Simulation summary

PBEsol gives BaSe₂S (P4̄2₁m) a lowest zone-centre optic mode frequency (negative when imaginary) of 62.95 cm⁻¹. MACE-MPA-0 (machine-learned potential) predicts that Nb₃Co₄Zn (R3̄m) (keeping the Cr₃Co₄Zn lattice) has a lowest zone-centre optic mode frequency (negative when imaginary) of 86.64 cm⁻¹. PBEsol gives silver tantalate (R3̄c) (remark: doubtful: two programs disagree under PBEsol) a lowest zone-centre optic mode frequency (negative when imaginary) of 38.20 cm⁻¹. SevenNet-l3i5 (machine-learned potential) predicts that Mg₃Pd₆Ag₂Au (C2/m) (+0.8% (001) biaxial strain) has a lowest zone-centre optic mode frequency (negative when imaginary) of 57.86 cm⁻¹. PET-OMat-S (machine-learned potential) gives Be₂Ge₂P₃Sb (C2) a lowest zone-centre optic mode frequency (negative when imaginary) of 110.5 cm⁻¹. r2SCAN predicts that TiSi2C3 (P3m1) (at 5 GPa) has a lowest zone-centre optic mode frequency (negative when imaginary) of 55.58 cm⁻¹, a mean κ_lat (T = 300 K) of 83.63 W/mK, a lattice thermal conductivity perpendicular to the c axis at 300 K of 116.2 W/mK and a directionally averaged lattice thermal conductivity at 300 K without isotope scattering of 93.33 W/mK. vdW-DF3-opt2 predicts that BaPtZn₂Si (I4mm) has a lowest zone-centre optic mode frequency (negative when imaginary) of 78.21 cm⁻¹. optB86b-vdW gives Ti₂Rh₂BiAs (P4̄m2) a lowest zone-centre optic mode frequency (negative when imaginary) of 90.54 cm⁻¹. HSE06 predicts that TaWRu₃ (Cmcm) has a lowest zone-centre optic mode frequency (negative when imaginary) of 56.59 cm⁻¹. r2SCAN+D4 gives Li₂AlInSe₄ (I4̄) a lowest zone-centre optic mode frequency (negative when imaginary) of 71.45 cm⁻¹, a mean clamped-ion dielectric constant of 4.997, a static refractive index n(0) averaged over directions of 2.235 and an optical birefringence (extraordinary minus ordinary) of 0.061. r2SCAN+D3(BJ) gives K₂PCl₅ (I4mm) a lowest zone-centre optic mode frequency (negative when imaginary) of 44.90 cm⁻¹, a mean clamped-ion dielectric constant of 3.026, a static refractive index n(0) averaged over directions of 1.740 and an optical birefringence (extraordinary minus ordinary) of -0.199. HISS gives AgCl (P63/mmc) a lowest zone-centre optic mode frequency (negative when imaginary) of -63.72 cm⁻¹. HISS+SOC predicts that polonium dioxide (Fm3̄m) has a lowest zone-centre optic mode frequency (negative when imaginary) of -143.4 cm⁻¹. HSE06 predicts that iron palladium (I4₁/amd) (-0.5% (001) biaxial strain) has a lowest zone-centre optic mode frequency (negative when imaginary) of -435.6 cm⁻¹. LDA gives tin selenide (P3m1) (+2.4% (0001) biaxial strain) (remark: doubtful: it relaxed to a cell whose proportions differ from the given one's by over 8%) a lowest zone-centre optic mode frequency (negative when imaginary) of 129.0 cm⁻¹. MACE-MPA-0 (machine-learned potential) predicts that MgLa₂HfO₆ (C2/m) has a lowest zone-centre optic mode frequency (negative when imaginary) of 60.68 cm⁻¹. PBEsol predicts that KLaAg₂I₆ (R3) has a lowest zone-centre optic mode frequency (negative when imaginary) of 20.64 cm⁻¹, a mean clamped-ion dielectric constant of 5.242, a static refractive index n(0) averaged over directions of 2.290 and an optical birefringence (extraordinary minus ordinary) of -0.005. MACE-MPA-0 (machine-learned potential) predicts that CuCoNiSn₂ (P3m1) has a lowest zone-centre optic mode frequency (negative when imaginary) of 83.04 cm⁻¹. EAM (force field) predicts that Ag₇Al (Fmmm) has a lowest zone-centre optic mode frequency (negative when imaginary) of 67.90 cm⁻¹. PBEsol predicts that MgLaY (Cmcm) has a lowest zone-centre optic mode frequency (negative when imaginary) of 74.21 cm⁻¹, an e-ph coupling constant of 0.790 and a mean free path of electrons at 300 K of 2.206 nm. HSE06 predicts that Hf2CrIn (P4/mmm) (+0.8% uniaxial strain along [100]) has a lowest zone-centre optic mode frequency (negative when imaginary) of 77.50 cm⁻¹. PBEsol gives SnGe₂Te₃ (Cm) a lowest zone-centre optic mode frequency (negative when imaginary) of 44.04 cm⁻¹. HSE06 gives Y₃NbRu₄ (P4/mmm) a lowest zone-centre optic mode frequency (negative when imaginary) of 60.40 cm⁻¹. PBEsol predicts that Cr2Ta2C3 (C2/m) (+3% biaxial strain in the (010) plane, other dimensions held) has a lowest zone-centre optic mode frequency (negative when imaginary) of 120.7 cm⁻¹. PET-OMAD-S (machine-learned potential) predicts that Ti₂PdAgAl₂ (P6̄m2) has a lowest zone-centre optic mode frequency (negative when imaginary) of 65.54 cm⁻¹. PET-OMAD-S (machine-learned potential) predicts that CsNaTe (P6̄m2) has a lowest zone-centre optic mode frequency (negative when imaginary) of 44.27 cm⁻¹, a mean κ_lat (T = 300 K) of 0.518 W/mK, a lattice thermal conductivity perpendicular to the c axis at 300 K of 0.498 W/mK, a lattice thermal conductivity parallel to c (300 K) of 0.560 W/mK and a directionally averaged lattice thermal conductivity at 300 K without isotope scattering of 0.519 W/mK. PBEsol predicts that Al₅PAs₄ (I4̄m2) has a lowest zone-centre optic mode frequency (negative when imaginary) of 72.08 cm⁻¹, a mean clamped-ion dielectric constant of 9.255 and a static refractive index n(0) averaged over directions of 3.042. SevenNet-l3i5 (machine-learned potential) predicts that ScIrCo4 (F-43m) has a lowest zone-centre optic mode frequency (negative when imaginary) of 95.47 cm⁻¹. PET-OMAD-S (machine-learned potential) gives PbHg₂Se₂Te (P3m1) a lowest zone-centre optic mode frequency (negative when imaginary) of -52.58 cm⁻¹. r2SCAN predicts that La₂PtS (R3̄m) has a lowest zone-centre optic mode frequency (negative when imaginary) of 68.04 cm⁻¹. PET-OMat-S (machine-learned potential) gives La₄Ga₃Si₅ (Cm) a lowest zone-centre optic mode frequency (negative when imaginary) of 53.18 cm⁻¹. r2SCAN gives bromellite (beryllium oxide) (+2% axial strain in the [11̄00] direction) a lowest zone-centre optic mode frequency (negative when imaginary) of 338.8 cm⁻¹, a mean clamped-ion dielectric constant of 2.950 and a static refractive index n(0) averaged over directions of 1.718. Experimentally, unstrained BeO (P63mc) has an electronic permittivity of 2.95 (square of refractive index) and a refractive index of 1.724 (at 589 nm).